compound	space group	theory	result
Y3Al11	Immm	r2SCAN	states at the Fermi level per eV per atom of its element (Y 4d) 0.38; states at the Fermi level per eV per atom of its element (Al 3p) 0.18
Mg3Au4Zn2	C2/m	r2SCAN	states at the Fermi level per eV per atom of its element (Au 5d) 0.053; states at the Fermi level per eV per atom of its element (Zn 3d) 0.004
Ca3Rh4Sn4	I-43m	r2SCAN	states at the Fermi level per eV per atom of its element (Ca 3d) 0.28; states at the Fermi level per eV per atom of its element (Rh 4d) 0.40; states at the Fermi level per eV per atom of its element (Sn 5s) 0.045; states at the Fermi level per eV per atom of its element (Sn 5p) 0.35
AuSi2As4	I-42m	r2SCAN	states at the Fermi level per eV per atom of its element (Au 5d) 0.15; states at the Fermi level per eV per atom of its element (Si 3p) 0.086; states at the Fermi level per eV per atom of its element (As 4s) 0.053; states at the Fermi level per eV per atom of its element (As 4p) 0.51
ScTiIn	Cmcm	r2SCAN	states at the Fermi level per eV per atom of its element (Sc 3d) 0.56; states at the Fermi level per eV per atom of its element (Ti 3d) 0.71; states at the Fermi level per eV per atom of its element (In 5s) 0.017; states at the Fermi level per eV per atom of its element (In 5p) 0.19
La2IrPd3Al4	P-4m2	r2SCAN	states at the Fermi level per eV per atom of its element (La 5d) 1.05; states at the Fermi level per eV per atom of its element (La 4f) 0.098; states at the Fermi level per eV per atom of its element (Ir 5d) 0.55; states at the Fermi level per eV per atom of its element (Pd 4d) 0.24; states at the Fermi level per eV per atom of its element (Al 3p) 0.69
Hf2RuRh	Pmma	r2SCAN	states at the Fermi level per eV per atom of its element (Hf 5d) 0.59; states at the Fermi level per eV per atom of its element (Ru 4d) 0.47; states at the Fermi level per eV per atom of its element (Rh 4d) 0.80
ordered Ca3Ga0.5Al0.5	I4/mmm	r2SCAN	states at the Fermi level per eV per atom of its element (Ca 3d) 0.60; states at the Fermi level per eV per atom of its element (Ga 4s) 0.046; states at the Fermi level per eV per atom of its element (Ga 4p) 0.58; states at the Fermi level per eV per atom of its element (Al 3p) 0.69
Ti4AlGe7	I-4m2	r2SCAN	states at the Fermi level per eV per atom of its element (Ti 3d) 0.51; states at the Fermi level per eV per atom of its element (Al 3p) 0.061; states at the Fermi level per eV per atom of its element (Ge 4s) 0.005; states at the Fermi level per eV per atom of its element (Ge 4p) 0.068
La2Mg3Ag	Pmm2	r2SCAN	states at the Fermi level per eV per atom of its element (La 5d) 1.20; states at the Fermi level per eV per atom of its element (La 4f) 0.14; states at the Fermi level per eV per atom of its element (Ag 4d) 0.040
YAlSi	P-6m2	r2SCAN	states at the Fermi level per eV per atom of its element (Y 4d) 0.20; states at the Fermi level per eV per atom of its element (Al 3p) 0.086; states at the Fermi level per eV per atom of its element (Si 3p) 0.041
FeAl6	Cmcm	r2SCAN	states at the Fermi level per eV per atom of its element (Fe 3d) 0.73; states at the Fermi level per eV per atom of its element (Al 3p) 0.18
HfCoPdZn	F-43m	r2SCAN	states at the Fermi level per eV per atom of its element (Hf 5d) 0.61; states at the Fermi level per eV per atom of its element (Co 3d) 0.24; states at the Fermi level per eV per atom of its element (Pd 4d) 0.14; states at the Fermi level per eV per atom of its element (Zn 3d) 0.010
Ag2Br13	P-1	r2SCAN+rVV10	states at the Fermi level per eV per atom of its element (Ag 4d) 0.25; states at the Fermi level per eV per atom of its element (Br 4p) 0.33
MgIrPdGa	F-43m	r2SCAN	states at the Fermi level per eV per atom of its element (Ir 5d) 0.49; states at the Fermi level per eV per atom of its element (Pd 4d) 0.33; states at the Fermi level per eV per atom of its element (Ga 4s) 0.043; states at the Fermi level per eV per atom of its element (Ga 4p) 0.29
Sc6C2PSe3	C2/m	r2SCAN	states at the Fermi level per eV per atom of its element (Sc 3d) 0.35; states at the Fermi level per eV per atom of its element (C 2p) 0.034; states at the Fermi level per eV per atom of its element (P 3p) 0.046; states at the Fermi level per eV per atom of its element (Se 4p) 0.037